Simulation summary

Q: What does GFN1-xTB (tight binding) give for Ga2AlAs3 (P3m1)?
A: The volume of the conventional unit cell is 139.4 Å³ and the number of atoms in the cell is 6.

Q: What does r2SCAN give for Ni2KAs2 (C2/m)?
A: The volume of the conventional unit cell (10 atoms) is 205.2 Å³.

Task: estimate the SCAN result for Ir2Sc3Mg (P4/mmm).
Answer: volume of the conventional unit cell 114.6 Å³ and number of atoms in the cell 6

Q: What does r2SCAN+rVV10 give for Zn2GeS4 (I-4)?
A: The volume of the conventional unit cell is 283.9 Å³ and the number of formula units Z is 2.